InAl2Bi3 (I-4m2) / PET-MAD-S 1.6+D3(BJ) (machine-learned potential) / volume of the conventional unit cell (12 atoms) 404.5 Å³
Sr2SmNbO6 (P21/c) / DFT-r2SCAN / volume of the conventional unit cell (20 atoms) 290.6 Å³ / volume per atom 14.53 Å³
GeSnS2 (C2/m, #12) / HSEsol / volume of the conventional unit cell (16 atoms) 345.5 Å³ / volume per atom 21.59 Å³
Fe2NbSr3Se9 (P-3m1, #164) / OFR2 / volume of the conventional unit cell 357.6 Å³ / number of atoms in the cell 15
LaMn2Al2C (P4/mmm) / SCAN+rVV10 (remark: doubtful) / volume of the conventional unit cell (Z = 1) 96.81 Å³ / volume per atom 16.13 Å³
PtNiV3 (Cmcm, #63) / SOGGA / volume of the conventional unit cell 253.3 Å³ / number of atoms in the cell 20 / volume per atom 12.67 Å³
monoclinic tungsten trioxide (P21/c, #14) / r2SCAN0 / volume of the conventional unit cell 426.6 Å³ / number of atoms in the cell 32
zinc-blende gallium nitride / DFT-r2SCAN / volume of the conventional unit cell 91.08 Å³ / number of formula units Z 4
strontium magnesium fluoride (P21, #4) / r2SCAN+rVV10 / volume of the conventional unit cell (Z = 12) 936.7 Å³
ScFeGeSe5 (P21/m, #11) / r2SCAN+rVV10 / volume of the conventional unit cell (80 atoms) 1946 Å³
Al7GaBa2 (P-4m2, #115) / DFT (LDA) / volume of the conventional unit cell (10 atoms) 222.3 Å³ / volume per atom 22.23 Å³
Zr4AuGe (I422) / OFR2 / volume of the conventional unit cell 243.1 Å³ / number of formula units Z 2
Ga3AgCa (I4mm, #107) / SCAN+rVV10 / volume of the conventional unit cell 195.5 Å³ / number of atoms in the cell 10
NdAsS (Pnma, #62) / DFT-PBE / volume of the conventional unit cell 274.3 Å³ / number of formula units Z 4
Zn6CTeCl6 (P4/mmm, #123) / DFT (LDA) / volume of the conventional unit cell (Z = 1) 256.3 Å³
TiZrSnBaO6 (F-43m, #216) / MACE-MPA-0 (machine-learned potential) / volume of the conventional unit cell (40 atoms) 552.4 Å³
AlBS3 (Cc, #9) / DFT-r2SCAN / volume of the conventional unit cell 366.0 Å³ / number of formula units Z 4
Ga2ScZr6P3 (C2/m, #12) / DFT-HSE06 / volume of the conventional unit cell 486.5 Å³ / number of formula units Z 2 / volume per atom 20.27 Å³
Ni2BiScO6 (C2, #5) / PBE+U / volume of the conventional unit cell 456.4 Å³ / number of atoms in the cell 40
calcium iridate (Cmcm, #63) / revTPSS / volume of the conventional unit cell (20 atoms) 226.4 Å³
SnPb2MgSe4 (C2/m, #12) / DFT (LDA) / volume of the conventional unit cell (16 atoms) 402.3 Å³
BaCu2VS4 (I222) / PET-OMat-S (machine-learned potential) / volume of the conventional unit cell (16 atoms) 368.2 Å³
PdCoPt (P3m1, #156) / EAM (force field) / volume of the conventional unit cell 40.90 Å³ / number of atoms in the cell 3
V2ScSr2O9 (P21/m, #11) / r2SCAN+U / volume of the conventional unit cell 389.5 Å³ / number of atoms in the cell 28 / volume per atom 13.91 Å³
cubic cesium germanium bromide / DFT-r2SCAN / volume of the conventional unit cell 170.3 Å³ / number of atoms in the cell 5
PbSiCSn (Pmn21, #31) / SCAN / volume of the conventional unit cell 163.4 Å³ / number of formula units Z 2
LaB7C (P-6m2) / WC / volume of the conventional unit cell (Z = 1) 129.7 Å³
ZrSnSiO6 (Cm) / r2SCAN+rVV10 / volume of the conventional unit cell (72 atoms) 828.7 Å³
W2GeP (Cmm2, #35) / DFT-HSE06 / volume of the conventional unit cell (Z = 2) 115.0 Å³
CrTeSe (P3m1) / r2SCAN+rVV10 / volume of the conventional unit cell (Z = 1) 69.90 Å³
Al3CuRh2 (P4/mmm, #123) / DFT-HSE06 / volume of the conventional unit cell 78.74 Å³ / number of atoms in the cell 6 / volume per atom 13.12 Å³
MgGe2HfO5 (P3m1, #156) / rev-vdW-DF2 / volume of the conventional unit cell 136.6 Å³ / number of atoms in the cell 9